francium calcium telluride (Fr₂CaTe₂) [No. 72] was studied in PET-MAD-S 1.6 (machine-learned potential), where its unit-cell volume equals 1021 Å³, its number of formula units Z equals 4 and its volume per atom equals 51.04 Å³.

Within GGA-PBEsol, indium gallium aluminum arsenide (In₂GaAl₂As₅) [No. 160] is found to have a unit cell volume (hexagonal axes) of 746.1 Å³ and a number of formula units Z of 3.

Within r²SCAN+D3(BJ), TlGaSSe [No. 186] is found to have a unit cell volume (Z = 2) of 205.8 Å³.

intermetallic TbHg₂ [No. 191] was studied in r²SCAN+D4, where its unit cell volume (3 atoms) equals 70.50 Å³ and its volume per atom equals 23.50 Å³.

Within GGA-PBEsol, VWO4 [Pmn21] is found to have a unit-cell volume (12 atoms) of 133.9 Å³.

Within r²SCAN+rVV10, BeAl₂SiN₄ [No. 121] is found to have a cell volume V of 149.9 Å³ and a number of formula units Z of 2.

Within r²SCAN, intermetallic Fe₆Ni₅Rh [No. 65] is found to have a volume of the unit cell (Z = 2) of 276.7 Å³.

intermetallic AuAgSn₄ [No. 123] was studied in r²SCAN, where its conventional cell volume equals 152.7 Å³, its number of atoms in the cell equals 6 and its volume per atom equals 25.44 Å³.

Within SevenNet-l3i5 (machine-learned potential), zinc-blende BP [F-43m] is found to have a unit cell volume of 93.90 Å³ and a number of formula units Z of 4.

ordered In₀.₂₅Ga₀.₇₅P₀.₅As₀.₅ [No. 156] was studied in r²SCAN, where its unit-cell volume (8 atoms) equals 182.6 Å³ and its volume per atom equals 22.82 Å³.

Within r²SCAN, lithium lutetium oxide (Li₃LuO₃) [No. 221] is found to have a unit cell volume (7 atoms) of 81.97 Å³.

Within r²SCAN, Sc₈C₄N [No. 166] is found to have a unit cell volume (hexagonal axes) of 617.4 Å³ and a number of atoms in the cell of 39.

intermetallic RuCuAl₂ [No. 44] was studied in GGA-PBEsol, where its cell volume (Z = 2) equals 107.6 Å³ and its volume per atom equals 13.45 Å³.

NpNi [Fd-3m] was studied in r²SCAN, where its unit cell volume (Z = 8) equals 239.5 Å³.

Within PET-OMat-S (machine-learned potential), calcium copper phosphide (CaCuP) [No. 38] is found to have a cell volume V (Z = 2) of 112.1 Å³.

Within r²SCAN, Hg₂Mg₃S₂Te₃ [No. 160] is found to have a volume of the conventional unit cell (hexagonal axes) of 902.6 Å³, a number of formula units Z of 3 and a volume per atom of 30.09 Å³.

titanium sulfide (TiS₃) [No. 63] was studied in GFN1-xTB (tight binding) (remark: doubtful: it relaxed to a cell whose proportions differ from the given one's by over 8%), where its conventional cell volume equals 259.0 Å³, its number of formula units Z equals 4 and its volume per atom equals 16.19 Å³.

Within GGA-PBEsol, copper indium selenide (CuInSe₂) [No. 141] is found to have a unit cell volume of 318.4 Å³ and a number of formula units Z of 4.

Within GGA-PBE, intermetallic La₂Cu₉Al₈ [No. 166] is found to have a unit cell volume (hexagonal axes, Z = 3) of 897.2 Å³ and a volume per atom of 15.74 Å³.

potassium indium oxide (KInO₂) [No. 166] was studied in MACE-MPA-0 (machine-learned potential), where its cell volume V (hexagonal axes, Z = 3) equals 181.3 Å³ and its volume per atom equals 15.11 Å³.

Within GGA-PBEsol, titanium aluminum oxide (TiAlO₃) [No. 161] is found to have a cell volume (hexagonal axes) of 284.3 Å³ and a number of formula units Z of 6.

intermetallic PdFe [No. 187] was studied in GGA-PBEsol, where its unit-cell volume (Z = 1) equals 26.55 Å³.

Within r²SCAN+U, Sr₃Ca₅Co₄Fe₄O₂₄ [No. 1] is found to have a unit cell volume of 439.2 Å³, a number of formula units Z of 1 and a volume per atom of 10.98 Å³.

ordered Ga₀.₅Al₀.₅BO₃ [No. 13] was studied in r²SCAN, where its volume of the conventional unit cell equals 164.8 Å³ and its number of atoms in the cell equals 20.